crystal & symmetry & case & theory & result & experimental value \\
\hline
barium disulfide (BaS2) & C2/c, #15 & - & r²SCAN+rVV10, quasi-harmonic to first order, at constant pressure & constant-pressure heat capacity Cp at 300 K computed with the r2SCAN functional 70.5 J/(mol K) & - \\
hcp elemental ruthenium (Ru) & - & at 4.5 GPa & DFT (LDA) & S at 298.15 K 26.65 J/(mol K) & Ru (hcp, P63/mmc) at ambient pressure: standard entropy 28.9 J/(mol K) (298 K) \\
anatase titanium(IV) oxide (TiO2) & - & - & PET-OMAD, quasi-harmonic to first order, at constant pressure (on a structure that the potential relaxed and DFT didn't) & MLIP-predicted specific heat at constant pressure at 300 K 57.3 J/(mol K) & heat capacity 56.7 J/(mol K) (anatase, 298 K) \\
SnSc₂Se₄ & Pnma, #62 & - & a learned potential, harmonic, at constant volume, on a structure that the potential relaxed and DFT didn't & harmonic heat capacity at 298 K by a learned potential 165.9 J/(mol K) & - \\
Ir₅LaGe₃ & Pnma, #62 & element: Ge & a learned potential, harmonic, on a structure that the potential relaxed and DFT didn't & edge ratio ν_high/ν_low of the lowest-lying vibrational band gap predicted by an ML potential (1 for a gapless spectrum) 1.1; zero-point vibrational energy (ZPVE) from a machine-learning interatomic potential 28.2 meV atom⁻¹; harmonic lattice entropy at 298 K from ML force field phonons 328.5 J/(mol K); germanium phonon band centre from a machine-learned interatomic potential 214 cm-1; 1D u_rms (Ge, 298 K, ML potential) 0.071 angstrom & - \\
NiSi2P3 & Cm & - & PBEsol, quasi-harmonic to first order, at constant pressure, with the electrons' part, if any & constant-pressure heat capacity at 300 K calculated with PBEsol 124.2 J/(mol K) & - \\
MoHfH₃ & P4/nmm, #129 & element: H & PET-OMat, harmonic (on a structure that the potential relaxed and DFT didn't) & edge ratio ν_high/ν_low of the lowest-lying vibrational band gap predicted by an ML potential (1 for a gapless spectrum) 4.62; zero-point vibrational energy (ZPVE) from a machine-learning interatomic potential 144.4 meV atom⁻¹; harmonic lattice entropy at 298 K from ML force field phonons 74.5 J/(mol K); harmonic heat capacity at 298 K by a learned potential 56.0 J/(mol K); hydrogen phonon band centre from a machine-learned interatomic potential 1196 cm-1; 1D u_rms (H, 298 K, ML potential) 0.131 angstrom & - \\
SbBO₃ & P2₁/c, #14 & - & a learned potential, harmonic, at constant volume, on a structure that the potential relaxed and DFT didn't & harmonic heat capacity at 298 K by a learned potential 80.0 J/(mol K) & - \\
Nb₃Te₄ & P6₃/m, #176 & - & PBEsol, quasi-harmonic to first order, at constant pressure, with the electrons' part, if any & constant-pressure heat capacity at 300 K calculated with PBEsol 170.1 J/(mol K) & - \\
osmium(IV) oxide (OsO2) & P4₂/mnm, #136 & - & DFT-PBEsol & lowest zone-center optical phonon frequency (negative if imaginary) 153.4 cm-1; average linear CTE at 300 K 2.335 ×10⁻⁶ K⁻¹; Grüneisen coefficient at a temperature of 300 K 0.754; isobaric heat capacity Cp at T = 300 K 54.60 J/(mol K); S at 298.15 K 52.14 J/(mol K) & linear thermal expansion coefficient 2.1 10⁻⁶/K (rutile, in the basal plane, 298 K), heat capacity 57.09 J/(mol K) (tetragonal, 298 K), standard entropy 51.882 J/(mol K) (298 K) \\
CsCl-type ZnSm & - & - & PBEsol, quasi-harmonic to first order, at constant pressure & constant-pressure heat capacity at 300 K calculated with PBEsol 51.2 J/(mol K) & - \\
Ga₄PN₃ & P4̄3m, #215 & - & DFT-PBEsol & average linear CTE at 300 K 5.107 ×10⁻⁶ K⁻¹; Grüneisen coefficient at a temperature of 300 K 0.927; isobaric heat capacity Cp at T = 300 K 156.08 J/(mol K); S at 298.15 K 157.92 J/(mol K) & - \\